- CaCuSb in P63/mmc, no. 194: DFT-r2SCAN unit cell volume 140.2 Å³, number of atoms in the cell 6
- In2GaAlN4 in Pc, no. 7: DFT-PBEsol volume of the conventional unit cell 207.3 Å³, number of formula units Z 2
- GaAlN2 in P3m1, no. 156: DFT-PBE cell volume 44.89 Å³, number of atoms in the cell 4, volume per atom 11.22 Å³
- Al4Se3Po2 in C2/m: r2SCAN-L cell volume V (18 atoms) 428.7 Å³, volume per atom 23.82 Å³
- NaTlBa2Br6 in R3: DFT-r2SCAN unit cell volume (hexagonal axes, Z = 3) 1201 Å³, volume per atom 40.02 Å³
- Be2Zn3SSe4 in R3m, no. 160: r2SCAN0 unit cell volume (hexagonal axes) 594.1 Å³, number of formula units Z 3
- HfCl2F2 in I4/mmm, no. 139: r2SCAN+rVV10 conventional cell volume 237.9 Å³, number of formula units Z 2, volume per atom 23.79 Å³
- AuCu4Al5 in Cm, no. 8: PET-OMat-S (machine-learned potential) volume of the unit cell 295.3 Å³, number of atoms in the cell 20, volume per atom 14.76 Å³
- half-Heusler YPdSb in F-43m: r2SCANh cell volume 282.6 Å³, number of atoms in the cell 12, volume per atom 23.55 Å³
- A-site-ordered perovskite SrCu3Sn4O12: r2SCAN+U cell volume V 456.0 Å³, number of atoms in the cell 40, volume per atom 11.40 Å³
- Li2B4O7 in I41cd, no. 110: DFT-HSE06 conventional cell volume 963.0 Å³, number of formula units Z 8
- KNa2SbSeS3 in Cm, no. 8: DFT-r2SCAN volume of the unit cell 430.5 Å³, number of formula units Z 2
- Y27GeN26 in Fm-3m, no. 225: r2SCANh unit-cell volume 3234 Å³, number of atoms in the cell 216
- LiInTe2 in I-42d, no. 122: HSE06+D3 unit cell volume (16 atoms) 492.8 Å³
- TiTaWRu3 in P3m1, no. 156: SOGGA unit-cell volume 88.15 Å³, number of formula units Z 1
- TaPt2SSe5 in P3m1, no. 156: r2SCAN+D3(BJ) conventional cell volume (9 atoms) 193.0 Å³